Simulation summary

Task: estimate the LDA result for cubic FeGa in Pm-3m.
Answer: conventional cell volume 22.82 Å³ and number of formula units Z 1

Task: estimate the r²SCAN+rVV10 result for tellurium-I.
Answer: conventional cell volume 102.8 Å³ and number of atoms in the cell 3